DFT results

Formula, Space group, Theory, Remark, Result
BaGeO3 (barium germanate), Pnma, r2SCAN, -, cell volume 330.0 Å³; number of formula units Z 4
GaAl2P3, P3m1, r2SCAN, -, cell volume V 122.8 Å³; number of formula units Z 1; volume per atom 20.46 Å³
NaTi3N4, C2/m, r2SCAN, -, unit cell volume 158.1 Å³; number of formula units Z 2; volume per atom 9.880 Å³
LiVOF2, C2/c, PBE+U, -, volume of the conventional unit cell 456.8 Å³; number of atoms in the cell 40
Mn5B2, C2/c, r2SCAN, doubtful, unit cell volume 298.9 Å³; number of formula units Z 4
Ba4HfTiZr2O12, I4/mmm, PBEsol, -, cell volume 560.1 Å³; number of formula units Z 2; volume per atom 14.00 Å³
Hf2SiGeO8, P-1, PBE, -, volume of the conventional unit cell 129.5 Å³; number of formula units Z 1
In2B2PBi3, Pmm2, PBEsol, -, unit cell volume (8 atoms) 205.7 Å³
Be2NiZnAl2, Pm, PBE, -, unit cell volume (Z = 2) 159.4 Å³
WNi, Pmma, HSE06, -, conventional cell volume (4 atoms) 51.89 Å³
ilmenite zinc metastannate, -, PET-OMat-S (machine-learned potential), -, unit cell volume (hexagonal axes) 357.8 Å³; number of atoms in the cell 30; volume per atom 11.93 Å³
SrIn, Pm-3m, r2SCAN, -, unit cell volume 66.92 Å³; number of atoms in the cell 2